First-principles data

HSE06 + SOC gives a Cd0.0625Mg0.9375S/ZnSe heterostructure, strained to GaAs (001) an electron barrier from Cd0.0625Mg0.9375S into ZnSe of -0.444 eV, a hole barrier from Cd0.0625Mg0.9375S into ZnSe of -1.525 eV, a calculated band gap E_g of Cd0.0625Mg0.9375S of 4.288 eV and a calculated band gap E_g of ZnSe of 2.318 eV.
r²SCAN gives B1 H1 K1 O9 P2 Sc1 (P-1) a K a-axis RMS displacement at 298 K of 0.115 Å, an rms displacement of K along the b axis at 298 K of 0.139 Å, a u_rms,∥c(K, 298 K) of 0.140 Å, a Sc a-axis RMS displacement at 298 K of 0.074 Å, an rms displacement of Sc along the b axis at 298 K of 0.080 Å and a u_rms,∥c(Sc, 298 K) of 0.080 Å.
HSE predicts that BaSb (P-6m2) has a calculated energy band gap of 0.63 eV.
HSE predicts that Ta4FeCo (I422) has a calculated energy band gap of 0.00 eV.
HSE predicts that ordered Ba0.5Sr0.5ScF5 (C2) has a mass per unit volume of 3.283 g/cm³, an average nearest-neighbor distance of 2.077 Å, a lattice parameter a of 9.747 Å, a lattice parameter b of 7.053 Å, a c of 8.185 Å and a ∠(a, c) of the conventional cell of 114.8 °.
r²SCAN predicts that Os1 Si1 Ti1 (Ima2) has a density of states at the Fermi energy of 0.28 per eV per atom.
HSE predicts that Br2 Ce1 S2 Tl2 (I4/mmm) has a calculated energy band gap of 1.64 eV.
r2SCAN+rVV10 gives Hg2 Po1 Te1 (P2/m) an average volume per atom of 34.3 Å³/atom.
HSE predicts that Hf1 O6 Si1 Zr1 (I4mm) has a calculated energy band gap of 1.83 eV.
r2SCAN+rVV10 gives RbKCeCl6 (P-31c) a zz component of the Rb electric-field-gradient tensor in its principal axis system of 2.21 ×10²¹ V/m², an asymmetry parameter η of the Rb EFG tensor of 0.00, a Rb NQCC (absolute value) of 7.13 MHz, a highest-frequency Rb NQR line of 3.57 MHz, a zz component of the K electric-field-gradient tensor in its principal axis system of 0.86 ×10²¹ V/m² and an asymmetry parameter η of the K EFG tensor of 0.00.
r²SCAN gives CaIrGa6 (P4/mmm) a plasma frequency of 5.48 eV, a √⟨v_F²⟩ of 8.53 ×10⁵ m/s, a ρλ of 14.6 ×10⁻¹⁶ Ω m², a min. plasma freq. of 4.84 eV, a plasma frequency along the direction where it is highest of 5.78 eV and a ρλ along the most favorable axis of 13.0 ×10⁻¹⁶ Ω m².
r²SCAN predicts that Ce2 Ge3 Li2 (Cmcm) has an ε′(633 nm) of 9.7 and an imaginary dielectric function ε_2(633 nm) of 18.